Calculated properties

| crystal | space group | case | method | result |
|---|---|---|---|---|
| tetragonal Pt₇SnP₂ | I4/mmm, No. 139 | recoil-free γ-ray resonance absorption by tin-119 | r²SCAN | Sn isomer shift δ (vs. CaSnO₃ or SnO₂) 1.46 mm/s; quadrupole splitting ΔEQ of Sn -0.49 mm/s; electric field gradient Vzz at Sn 5.96 ×10²¹ V/m²; Sn-site field-gradient asymmetry parameter 0.00 |
| rhombohedral Tl₂CaSnO₆ | R3, No. 146 | recoil-free γ-ray resonance absorption by tin-119 | r²SCAN | Sn isomer shift δ (vs. CaSnO₃ or SnO₂) 0.19 mm/s; quadrupole splitting ΔEQ of Sn -0.09 mm/s; electric field gradient Vzz at Sn 1.09 ×10²¹ V/m²; Sn-site field-gradient asymmetry parameter 0.00 |
| rhombohedral SnAs₂Po₄ | R3̄m, No. 166 | recoil-free γ-ray resonance absorption by tin-119 | r²SCAN+rVV10 | Sn isomer shift δ (vs. CaSnO₃ or SnO₂) 3.14 mm/s; Sn-site field-gradient asymmetry parameter 0.00 |
| tetragonal Ba₅SnGe₂ | I4/mcm, No. 140 | recoil-free γ-ray resonance absorption by tin-119 | r²SCAN | Sn isomer shift δ (vs. CaSnO₃ or SnO₂) 1.91 mm/s; quadrupole splitting ΔEQ of Sn -0.13 mm/s; electric field gradient Vzz at Sn 1.56 ×10²¹ V/m²; Sn-site field-gradient asymmetry parameter 0.00 |
| AgIn6Sn | P-1 | 119Sn Mössbauer spectrum | r²SCAN | Sn isomer shift δ (vs. CaSnO₃ or SnO₂) 2.40 mm/s; quadrupole splitting ΔEQ of Sn -1.01 mm/s; electric field gradient Vzz at Sn 12.1 ×10²¹ V/m²; Sn-site field-gradient asymmetry parameter 0.28 |
| monoclinic Ag₂GaSn | P2₁/m, No. 11 | recoil-free γ-ray resonance absorption by tin-119 | r²SCAN | Sn isomer shift δ (vs. CaSnO₃ or SnO₂) 2.43 mm/s; quadrupole splitting ΔEQ of Sn 0.74 mm/s; electric field gradient Vzz at Sn -8.95 ×10²¹ V/m²; Sn-site field-gradient asymmetry parameter 0.14 |
| cubic BaPd₄Sn₁₂ | Im3̄, No. 204 | recoil-free γ-ray resonance absorption by tin-119 | r²SCAN | Sn isomer shift δ (vs. CaSnO₃ or SnO₂) 2.27 mm/s; quadrupole splitting ΔEQ of Sn -0.90 mm/s; electric field gradient Vzz at Sn 10.8 ×10²¹ V/m²; Sn-site field-gradient asymmetry parameter 0.26 |
| orthorhombic Sc₄PdSnO | Cmcm, No. 63 | recoil-free γ-ray resonance absorption by tin-119 | r²SCAN | Sn isomer shift δ (vs. CaSnO₃ or SnO₂) 1.79 mm/s; quadrupole splitting ΔEQ of Sn 0.38 mm/s; electric field gradient Vzz at Sn -4.53 ×10²¹ V/m²; Sn-site field-gradient asymmetry parameter 0.17 |
| Rb2Y2SnS6 | C2/m | 119Sn Mössbauer spectrum | r²SCAN+rVV10 | Sn isomer shift δ (vs. CaSnO₃ or SnO₂) 1.06 mm/s; quadrupole splitting ΔEQ of Sn 0.21 mm/s; electric field gradient Vzz at Sn -2.41 ×10²¹ V/m²; Sn-site field-gradient asymmetry parameter 0.39 |
| orthorhombic Au₆ZnSn₂ | Cmmm, No. 65 | recoil-free γ-ray resonance absorption by tin-119 | r²SCAN | Sn isomer shift δ (vs. CaSnO₃ or SnO₂) 2.56 mm/s; quadrupole splitting ΔEQ of Sn 0.53 mm/s; electric field gradient Vzz at Sn -6.25 ×10²¹ V/m²; Sn-site field-gradient asymmetry parameter 0.43 |
| tetragonal Ca₂Zn₃Ga₄Sn | P4̄m2, No. 115 | recoil-free γ-ray resonance absorption by tin-119 | r²SCAN | Sn isomer shift δ (vs. CaSnO₃ or SnO₂) 1.89 mm/s; quadrupole splitting ΔEQ of Sn 0.61 mm/s; electric field gradient Vzz at Sn -7.35 ×10²¹ V/m²; Sn-site field-gradient asymmetry parameter 0.00 |
| orthorhombic ordered MgSn₀.₅Ge₀.₅N₂ | Pmn2₁, No. 31 | recoil-free γ-ray resonance absorption by tin-119 | r²SCAN | Sn isomer shift δ (vs. CaSnO₃ or SnO₂) 0.93 mm/s; quadrupole splitting ΔEQ of Sn -0.35 mm/s; electric field gradient Vzz at Sn 4.16 ×10²¹ V/m²; Sn-site field-gradient asymmetry parameter 0.30 |